DFT results

intermetallic MnNi5 (#65), compare: mixture; RPBE against the same mixture relaxed again; RPBE energy relative to the mixture of competing phases: 4 meV per atom
In2GeTe (#122), compare: mixture; RPBE against the same mixture relaxed again; RPBE energy relative to the mixture of competing phases: 0.0 meV per atom